DFT results

Zn3CrN4 (space group Pmn2_1) by r2SCAN meta-GGA -> refractive index na (E ∥ a) 2.958, refractive index nb (E ∥ b) 2.895, refractive index for light polarized along the c axis 3.019
Ba2SrTi3O9 (space group Cmm2) by r2SCAN meta-GGA -> refractive index na (E ∥ a) 2.385, refractive index nb (E ∥ b) 2.383, refractive index for light polarized along the c axis 2.265
Al2SnTe (space group I-42d) by r2SCAN meta-GGA -> ordinary refractive index 3.361, refractive index for light polarized along the c axis 3.405
MgAu2(SO4)4 (space group Fdd2) by r2SCAN meta-GGA -> refractive index na (E ∥ a) 1.928, refractive index nb (E ∥ b) 1.535, refractive index for light polarized along the c axis 1.882
Ag2CuTaTe4 (space group P-42m) by r2SCAN and r2SCAN+rVV10 -> ordinary refractive index 2.673, refractive index for light polarized along the c axis 2.818
GaSnIrS2 (space group Cm) by r2SCAN meta-GGA -> refractive index for light polarized along the c axis 3.274, RI for light linearly polarised in the direction θ = 70° (from z), φ = 0° (from x) 3.353, refractive index nb (E ∥ b) 3.529